Calculated properties

Formula; Space group; Method; Formation energy [eV/atom]
BiAc2H3; C2/m; r2SCAN; -0.86